{"compound": "Y4SiAs2Se", "space_group": "#119", "method": "GGA-PBEsol", "unit cell volume (16 atoms) [Å³]": 377.9, "volume per atom [Å³]": 23.62}
{"compound": "Tl4Sm3Li9", "space_group": "#5", "method": "r²SCAN", "volume of the unit cell (Z = 2) [Å³]": 687.4}
{"compound": "TaSrP2Br", "space_group": "#46", "method": "PET-OMAD-S (machine-learned potential)", "unit cell volume (Z = 4) [Å³]": 482.7}
{"compound": "TiPbO2S", "space_group": "#123", "method": "SevenNet-l3i5 (machine-learned potential)", "cell volume V [Å³]": 78.21, "number of atoms in the cell": 5}
{"compound": "VCa4O5", "space_group": "#12", "method": "r²SCAN", "unit cell volume (Z = 2) [Å³]": 256.8, "volume per atom [Å³]": 12.84}
{"compound": "ilmenite magnesium titanate", "method": "SCAN", "unit cell volume (hexagonal axes, 30 atoms) [Å³]": 304.2}
{"compound": "roaldite (tetrairon nitride)", "method": "revPBE+D3", "unit cell volume [Å³]": 53.00, "number of formula units Z": 1}
{"compound": "Sc3LuN4", "space_group": "#187", "method": "MS2", "cell volume V [Å³]": 112.3, "number of atoms in the cell": 8, "volume per atom [Å³]": 14.03}
{"compound": "Ga2Ir2ScMg", "space_group": "#164", "method": "PET-OMat-S (machine-learned potential)", "conventional cell volume [Å³]": 96.04, "number of atoms in the cell": 6, "volume per atom [Å³]": 16.01}
{"compound": "MoSr2OS3", "space_group": "#2", "method": "r²SCAN", "unit cell volume [Å³]": 940.0, "number of atoms in the cell": 42}
{"compound": "AlNiCuHf", "space_group": "#216", "method": "TPSS", "unit cell volume (Z = 4) [Å³]": 226.1}
{"compound": "Ga4PdNi3Y2", "space_group": "#115", "method": "r²SCAN", "volume of the unit cell [Å³]": 164.6, "number of formula units Z": 1}